{"formula": "rubidium disilicate (Rb2Si2O5)", "sg": "P2_1/c", "xc": "r²SCAN+rVV10", "total magnetic moment [μB/formula unit]": 0.00}
{"formula": "intermetallic Li2PdPt", "sg": "P-6m2", "xc": "r²SCAN+rVV10", "magnetic moment per formula unit [μB]": 0.00}
{"formula": "CuHg2InS4 (copper mercury indium sulfide)", "sg": "I-4", "xc": "r²SCAN+rVV10", "total spin moment [μB per formula unit]": 0.00}
{"formula": "Na2BeF4", "sg": "P-3m1", "xc": "DFT-r2SCAN", "net magnetic moment [μB per formula unit]": 0.00}